Calculated properties

tetragonal LaNbAsO [P4/nmm]; r2SCAN; modulus of rigidity: 48.1 GPa; E: 124 GPa; Poisson's ratio σ: 0.29; density ρ: 6.82 g cm⁻³; incompressibility K: 96.0 GPa; universal elastic anisotropy index: 0.49
tetragonal Mg2Rh5AgB2 [P4/mbm]; r2SCAN; B-site Vzz: 0.55 ×10²¹ V/m²; EFG asymmetry parameter η at the B site: 0.24; size of the B NMR quadrupolar coupling CQ: 0.541 MHz; highest NQR transition frequency for B: 0.273 MHz
monoclinic Sn5Se7 [C2/m], free carriers (electrons); r2SCAN + spin-orbit coupling (remark: The undoped crystal's own electrons and holes change the coefficient by 10 μV/K or more up to 10²¹ per cm³ at 300 K, up to 10²¹ at 600 K and up to 10²¹ at 900 K, and the second set's often at heavier doping and lower temperature too. Those values, of which some even have their sign reversed, hang on the overlap, and on giving electrons and holes the same relaxation time. r2SCAN can close a real gap. HSE06 gives these bands no gap); thermoelectric power at 300 K and a carrier density of 1e+18 cm⁻³: -6 μV K⁻¹; thermoelectric power at 300 K and a carrier density of 1e+20 cm⁻³: -11 μV K⁻¹; thermoelectric power at 300 K and a carrier density of 1e+21 cm⁻³: -26 μV K⁻¹
tetragonal TiCo3 [I4/mmm]; r2SCAN (remark: doubtful); net magnetization: 0.9 μ_B/atom
cubic PuOs2 [Fd-3m]; r2SCAN; electronic density of states N(EF) with SO coupling: 1.48 per eV per atom
tetragonal PbSiP2 [I-42d]; HSE06+D3; net magnetization: 0.0 μ_B/atom
hexagonal Ba3ZnTiWO9 [P6_3mc]; r2SCAN; Ba 5p orbital occupancy per atom: 5.9; centre of gravity of the occupied Ba 5p states with respect to the top of the valence band: -10.54 eV; Zn 3d orbital occupancy per atom: 10; centre of gravity of the occupied Zn 3d states with respect to the top of the valence band: -4.17 eV; Ti 3d orbital occupancy per atom: 2.1; centre of gravity of the occupied Ti 3d states with respect to the top of the valence band: -2.54 eV
orthorhombic UOsB4 [Cmmm]; r2SCAN; U 6d partial density of states at the Fermi level per eV per U atom: 0.18; U 5f partial density of states at the Fermi level per eV per U atom: 1.72; Os 5d partial density of states at the Fermi level per eV per Os atom: 0.45; B 2p partial density of states at the Fermi level per eV per B atom: 0.074
CsLiSn2 [P-1]; r2SCAN+rVV10; modulus of rigidity: 8 GPa; E: 20 GPa
titanite-type CaAlTaO5, Ta on the Al site; HSE06 (remark: further charges may be stable); charge-state transition level (+2/0) referenced to the VBM: 4.47 eV; charge-state transition level (+2/0) under the CBM: 1.07 eV
monoclinic W2CoNi6 [C2/m]; r2SCAN; DOS(EF): 0.76 per eV per atom
hexagonal YCo3B2 [P6/mmm], at 20 GPa; PBEsol+DMFT; theoretical E_gap: 0.0 eV [measured: YCo3B2 (P6/mmm) at ambient pressure: band gap = 0 eV (a metal, no gap)]
triclinic HoCrO4Br [P-1]; r2SCAN+U; E_f: -2.4 eV/atom
orthorhombic BaMg2S3 [Immm]; perturbation theory (r2SCAN); ε_inf specified in the AMSET settings: 4.6
film of bcc Ta(110) on β-Mg2V2O7(001); r2SCAN+rVV10; minimum interfacial distance: 2.04 angstrom; potential step due to the interface dipole: 0.699 eV
ScNi2RuB [P4/mmm]; r2SCAN; 400–700 nm absorption cross section per volume of a sphere in water in the small-particle limit: 12 μm²/μm³; 700–1350 nm absorption cross section per volume of a sphere in water in the small-particle limit: 3.7 μm²/μm³
monoclinic SrAlSiN3 [Cc]; the RPA on formation and cohesion (on r2SCAN's orbitals); RPA formation energy: -1.41 eV/atom; RPA cohesive energy: 5.33 eV/atom
Na6TiBr8 [R-3m]; r2SCAN+U+rVV10; density of states effective mass for electrons: 4.3 m_0; conduction-band effective DOS at 300 K: 2.2e+20 cm^-3; gap to the next-higher conduction band in the same spin channel: 0.48 eV; exchange splitting between the conduction band minima of the two spin channels: 0.56 eV; mh: 17 m_0; valence band DOS mass: 8.9 m_0
orthorhombic LaS2 [Pnma], F substitutional on S, Wyckoff position 4c at (0.1, 0.25, 0.66); DD-RSH-CAM; charge-state transition level (+1/−1) referenced to the VBM: 1.14 eV; charge-state transition level (+1/−1) under the CBM: 0.28 eV
rhombohedral LaCr4Se8 [R-3m]; r2SCAN (remark: metallic, and in good metals electrons carry most of the heat); ratio of bulk modulus to shear modulus: 2.06; longitudinal wave speed cL: 3.96 km/s; shear sound velocity: 2.15 km/s; mean sound velocity vm: 2.40 km/s; θD: 246 K; minimum lattice thermal conductivity: 0.54 W/mK
Y3Os4Ge13 [Pm-3n]; r2SCAN; electronic density of states N(EF) with SO coupling: 0.33 per eV per atom
tetragonal Mg2TiIr5Si2 [P4/mbm]; r2SCAN; average Bader charge of Mg: 1.68 e; average Bader charge of Ti: 1.57 e; average Bader charge of Ir: -1.54 e; average Bader charge of Si: 1.40 e
monoclinic InGeF7 [P2_1]; r2SCAN; compression modulus: 53 GPa
KTbCdTe3 [Cmcm]; r2SCAN+rVV10 (remark: 4f moments left out); net magnetization: 0.0 μ_B/atom